According to PBEsol, Sc2BN3 (P-3m1) has a unit cell volume (6 atoms) of 55.11 Å³.
According to r2SCAN, CaPd2Si (Pnma) has a cell volume V of 282.6 Å³ and a number of atoms in the cell of 16.
At the r2SCAN+rVV10 level, Mg5CBi2 (C2/c) shows a cell volume (Z = 4) of 736.6 Å³.
According to HSE06, Sr2BaCd (P4mm) has a unit-cell volume (4 atoms) of 191.4 Å³.
At the PBE level, Li (Im-3m) shows a conventional cell volume of 40.55 Å³ and a number of atoms in the cell of 2.
According to r2SCAN+U+rVV10, FeTe3O7Cl (P21/c) has a conventional cell volume of 798.7 Å³ and a number of atoms in the cell of 48.
At the MACE-MPA-0 (machine-learned potential) level, FeCoNi2 (Pmm2) shows a unit cell volume of 89.77 Å³ and a number of formula units Z of 2.
According to r2SCAN, YPt2NiB (P4/mmm) has a cell volume of 74.86 Å³ and a number of atoms in the cell of 5.
According to r2SCAN, HfZrAg (P4/mmm) has a unit cell volume (6 atoms) of 124.9 Å³.
At the PBE level, Hf3ZrO8 (I-42m) shows a unit-cell volume of 271.3 Å³ and a number of formula units Z of 2.
According to PBEsol, PdPt5 (C2/m) has a cell volume V (Z = 2) of 179.2 Å³.
According to r2SCAN0, InAlPAs (P2221) has a volume of the unit cell of 190.0 Å³, a number of atoms in the cell of 8 and a volume per atom of 23.75 Å³.
At the GFN1-xTB (tight binding) level, AlGa2P2As (Imm2) shows a conventional cell volume of 268.0 Å³ and a number of formula units Z of 2.
At the r2SCANh level, gamma-diindium triselenide (P61) shows a unit cell volume of 892.8 Å³ and a number of atoms in the cell of 30.
At the SG4 level, Cd2Hg3S2Te3 (Cm) shows a volume of the unit cell of 609.8 Å³ and a number of atoms in the cell of 20.
According to HISS, PtAsTe (Pmn21) has a cell volume (Z = 2) of 130.8 Å³.
At the PBEsol level, Y2Al (I4/mcm) shows a unit cell volume of 326.5 Å³ and a number of formula units Z of 4.
At the HSE06 level, CrMo2Pd6Zn3 (Cmmm) (remark: not the ground state) shows a unit cell volume of 351.0 Å³, a number of atoms in the cell of 24 and a volume per atom of 14.63 Å³.
According to PBEsol, In2BiO2 (Fmmm) has a volume of the unit cell of 375.0 Å³, a number of atoms in the cell of 20 and a volume per atom of 18.75 Å³.
At the r2SCAN+U level, NiCr3O6 (Pc) shows a volume of the unit cell of 192.2 Å³ and a number of formula units Z of 2.
At the LDA level, CsDyZnTe3 (Cmcm) shows a unit cell volume of 795.6 Å³ and a number of atoms in the cell of 24.
At the r2SCAN+D4+SOC level, AgGaSSe (P-6m2) shows a cell volume V of 195.4 Å³, a number of atoms in the cell of 8 and a volume per atom of 24.42 Å³.
According to TM, NbMo5 (P-3m1) has a volume of the conventional unit cell of 95.40 Å³, a number of formula units Z of 1 and a volume per atom of 15.90 Å³.
According to LDA, Sr3ZrTi2O9 (P-3m1) has a unit cell volume (Z = 1) of 183.6 Å³ and a volume per atom of 12.24 Å³.